Calculated properties

1. Hf$_{3}$Pd$_{4}$Al in No. 123: r²SCAN calculated band gap with spin-orbit coupling 0.00 eV
2. Hf$_{2}$Ni$_{3}$Si in No. 194: r²SCAN calculated band gap with spin-orbit coupling 0.00 eV
3. Cs2BaOs3O12 in R-3m: HSE calculated band gap with spin-orbit coupling 0.12 eV
4. ZrRhIrSn in F-43m: r²SCAN calculated band gap with spin-orbit coupling 0.00 eV